AlMg2Ba (Cmcm) by r²SCAN -> formation energy relative to the convex hull 44 meV per atom, cohesive energy per atom 2.39 eV atom⁻¹, DOS at EF 0.60 per eV per atom, unenhanced Sommerfeld coefficient γ 5.68 mJ/(mol K²), crystal density 2.88 g/cm³
Ba3GdInS6 (R-3c) by r2SCAN+rVV10 -> vibrational entropy S_vib at T = 50 K 48 J/(mol K), vibrational entropy S_vib at T = 100 K 142 J/(mol K), vibrational entropy S_vib at T = 200 K 292 J/(mol K), vibrational entropy S_vib at T = 298 K 392 J/(mol K), vibrational entropy S_vib at T = 600 K 578 J/(mol K), vibrational entropy S_vib at T = 1000 K 716 J/(mol K)